Calculated properties

Task: estimate the r²SCAN result for tetragonal Ga<sub>2</sub>La<sub>5</sub>Sn [I4/mcm].
Answer: formation energy -0.66 eV/atom

Task: estimate the r2SCAN+rVV10 result for monoclinic IrO<sub>6</sub>Pt<sub>2</sub> [C2/m] (300 K).
Answer: lattice thermal conductivity 110 W/(m K), isotopically pure lattice thermal conductivity 110 W/(m K), lattice thermal conductivity in 100 nm grains 44 W/(m K), lattice thermal diffusivity 43 mm²/s, isochoric heat capacity 2.51 MJ/(m³ K) and heat capacity weighted anharmonic linewidth percent of frequency 0.27

Q: What does r2SCAN+rVV10 give for monoclinic hafnium tritelluride (001) on titanium disilicide (021) (Cmcm)?
A: The work of separation is 0.520 J/m², the shortest distance across is 2.69 Å and the contact potential is 0.167 eV.

Task: estimate the r2SCAN+rVV10 result for monoclinic C<sub>12</sub>H<sub>19</sub>O<sub>4</sub>P [P2<sub>1</sub>].
Answer: calculated least direct gap 4.75 eV

Task: estimate the HSE06 result for a nitrogen interstitial defect in Sc–O glass (40 at.% Sc and 60 at.% O) (remark: this method failed its lab check; a learned potential made the glass).
Answer: standard deviation over sites of the transition level above valence band (+1/-3) 0.09 eV

Q: What does LDA give for cubic Cr<sub>4</sub>S<sub>8</sub>Sn [F-43m] (remark: doubtful: it includes the strain energy of another functional's geometry)?
A: The formation energy is -0.57 eV/atom.

Task: estimate the r²SCAN result for tetragonal GaMg<sub>3</sub>Sc<sub>4</sub>(100) surface [P4/mmm] (top layer Mg<sub>3</sub>Ga, then 4 Sc).
Answer: work function 3.57 eV

Q: What does r2SCAN+U give for cubic Mn<sub>2</sub>O<sub>7</sub>Sc<sub>2</sub> [Fd-3m]?
A: The magnetisation is 0.63 T.

Task: estimate the HSE06 result for orthorhombic HfPt<sub>8</sub>Zr<sub>3</sub> [Immm].
Answer: density of states within about 0.4 eV of the Fermi level 0.405 states/eV per atom

Q: What does r²SCAN give for monoclinic Hf<sub>3</sub>NZn [C2/m]?
A: The formation energy is -0.91 eV/atom.

Q: What does HSE06+SOC give for CB electrons in monoclinic BiCa<sub>2</sub>O<sub>6</sub>Sc [P2<sub>1</sub>/c]?
A: The highest power factor over relaxation time (300 K) is 8.3 ×10¹⁰ W/(m K² s), the highest power factor over relaxation time (600 K) is 27 ×10¹⁰ W/(m K² s) and the highest power factor over relaxation time (900 K) is 45 ×10¹⁰ W/(m K² s).

Q: What does TASK give for rhombohedral Bi<sub>2</sub>GeTe<sub>4</sub> [R-3m] (-1.2% uniaxial strain parallel to [11-20])?
A: The hole mass (harmonic mean over directions) is 0.177 m_e.

Q: What does r2SCAN+SOC give for positive charge carriers (holes) in trigonal Ag<sub>2</sub>GaInO<sub>4</sub> [P-3m1] (remark: The undoped crystal's own electrons and holes change the coefficient by 10 μV/K or more up to 10¹⁸ per cm³ at 600 K and up to 10¹⁹ at 900 K, and the second set's often at heavier doping and lower temperature too. Those values, of which some even have their sign reversed, hang on the gap, and on giving electrons and holes the same relaxation time. r2SCAN usually makes a gap too narrow. HSE06 gives these bands a gap of 1.74 eV)?
A: The highest power factor over relaxation time (300 K) is 47 ×10¹⁰ W/(m K² s), the highest power factor over relaxation time (600 K) is 79 ×10¹⁰ W/(m K² s) and the highest power factor over relaxation time (900 K) is 99 ×10¹⁰ W/(m K² s).

Q: What does r2SCAN+rVV10 give for rhombohedral BaBi<sub>2</sub>Hf [R-3m]?
A: The wavelength (dip in reflectance) is 540 nm and the reflectance (dip in reflectance) is 36 %.

Q: What does r2SCAN+rVV10 give for the (101) surface of Cu2InGaTe4 [I-4] (ending in Te over In and, on the other side, ending in Cu over Te)?
A: The mean surface energy is 0.55 J/m² and the mean tensile surface stress averaged over directions is 0.2 N/m.

Task: estimate the r²SCAN result for AgInGa5 [P4/mmm] (remark: metallic, and in good metals electrons carry most of the heat).
Answer: bulk over shear modulus 8.38, longitudinal sound speed 3.03 km/s, transverse sound speed 0.97 km/s, mean sound speed 1.11 km/s, Debye temperature 122 K and minimum lattice thermal conductivity 0.38 W/(m K)

Task: estimate the r²SCAN result for tetragonal Ca<sub>2</sub>IrNi<sub>4</sub>Sb<sub>3</sub> [P-4m2].
Answer: field gradient Vzz (Ca) -0.64 ×10²¹ V/m², field gradient's asymmetry (Ca) 0.75, quadrupole coupling size (Ca) 0.628 MHz and highest NQR line (Ca) 0.126 MHz

Task: estimate the r²SCAN result for monoclinic Ba<sub>2</sub>In<sub>2</sub>Sr [C2/m].
Answer: elastic constant (C44) 4.8 GPa, elastic constant (C55) 8.0 GPa, elastic constant (C66) 8.2 GPa, elastic constant (C15) 3.7 GPa, elastic constant (C25) 2.0 GPa and elastic constant (C35) -1.1 GPa

Task: estimate the r²SCAN result for a neutral nitrogen vacancy in cubic MoN<sub>4</sub>Ti<sub>3</sub> [I-43m] (N-rich chemical potentials).
Answer: formation energy 1.48 eV

Task: estimate the r²SCAN result for morinite (NaCa<sub>2</sub>Al<sub>2</sub>(PO<sub>4</sub>)<sub>2</sub>(OH)F<sub>4</sub>·2H<sub>2</sub>O).
Answer: electrons per atom (filled shells, Al 3p) 0.6, band centre from the valence band top (filled shells, Al 3p) -4.81 eV, electrons per atom (filled shells, H 1s) 0.4, band centre from the valence band top (filled shells, H 1s) -6.79 eV, electrons per atom (filled shells, P 3p) 1.1 and band centre from the valence band top (filled shells, P 3p) -4.68 eV

Task: estimate the r²SCAN result for tetragonal Ge<sub>2</sub>O<sub>4</sub>Sc<sub>4</sub>Te [I4/mmm].
Answer: magnetic moment 0.00 μB/atom

Q: What does r2SCAN+rVV10 give for Cu3ZrTe4 [P-43m]?
A: The unscreened plasma energy of free electrons is 2.43 eV, the lowest plasmon is 15.67 eV, the sunlight absorbed by an opaque piece is 70 %, the daylight through a 10 nm film is 58 % and the mean interband ε2 from 800 to 2500 nm is 4.2.

Task: estimate the HSE06 result for the (10-1) surface of Cs2H2SiP4O14 [P-1] (ending in H (out of HP) over O, Cs, O, P (out of HP) and O, from the bulk band edges).
Answer: surface ionization energy 7.41 eV

Task: estimate the r2SCAN+SOC result for positive charge carriers (holes) in tetragonal Ag<sub>3</sub>ClCrO<sub>4</sub> [P4/nmm] (remark: The undoped crystal's own electrons and holes change the coefficient by 10 μV/K or more up to 10¹⁸ per cm³ at 900 K, and the second set's often at heavier doping and lower temperature too. Those values hang on the gap, and on giving electrons and holes the same relaxation time. r2SCAN usually makes a gap too narrow. HSE06 gives these bands a gap of 2.25 eV).
Answer: Seebeck coefficient at 900 K (doping 1e+18 per cm³) 739 μV/K, Seebeck coefficient at 900 K (doping 1e+19 per cm³) 576 μV/K, Seebeck coefficient at 900 K (doping 1e+20 per cm³) 378 μV/K and Seebeck coefficient at 900 K (doping 1e+21 per cm³) 180 μV/K

Q: What does r²SCAN give for tetragonal Co<sub>2</sub>GaZn<sub>2</sub> [P4/mbm]?
A: The elastic constant C33 is 186.4 GPa, the elastic constant C44 is 69.30 GPa, the Poisson's ratio (Hill average) is 0.316, the longitudinal speed of sound in a polycrystal is 5.292 km/s, the transverse speed of sound in a polycrystal is 2.748 km/s and the elastic Debye temperature is 390.1 K.

Q: What does r²SCAN give for Tl2CrV2Se6 [C2/m]?
A: The site moments (Cr) is 2.91 μB and the site moments (V) is 1.72 μB.

Q: What does r²SCAN give for tetragonal Ni2RuInB [P4/mmm] (remark: metallic, and in good metals electrons carry most of the heat)?
A: The bulk over shear modulus is 2.13, the longitudinal sound speed is 5.95 km/s, the transverse sound speed is 3.19 km/s, the mean sound speed is 3.57 km/s, the Debye temperature is 459 K and the minimum lattice thermal conductivity is 1.3 W/(m K).

Task: estimate the r²SCAN result for triclinic B<sub>4</sub>Be<sub>3</sub>Li<sub>6</sub>O<sub>12</sub> [P-1].
Answer: energy above hull 0.0 meV/atom, cohesive energy 5.82 eV/atom and density 2.37 g/cm³

Task: estimate the r²SCAN result for tetragonal Mg<sub>14</sub>ScZn [P4/mmm].
Answer: mean Bader charge (Sc) 0.82 e, mean Bader charge (Mg) 0.10 e and mean Bader charge (Zn) -2.15 e

Task: estimate the r2SCAN+rVV10 with HSE06 band edges result for a film of cubic barium fluoride (111) on tetragonal calcium molybdate (001).
Answer: valence offset (film less substrate) -1.70 eV and conduction offset (film less substrate) 2.32 eV

Task: estimate the r2SCAN+SOC result for holes in Sr2Ti3O8 [C2/m].
Answer: highest power factor over relaxation time (300 K) 13 ×10¹⁰ W/(m K² s), highest power factor over relaxation time (600 K) 23 ×10¹⁰ W/(m K² s) and highest power factor over relaxation time (900 K) 27 ×10¹⁰ W/(m K² s)

Task: estimate the r2SCAN+rVV10 result for Hg3SbI3 [Pm].
Answer: formation energy -0.23 eV/atom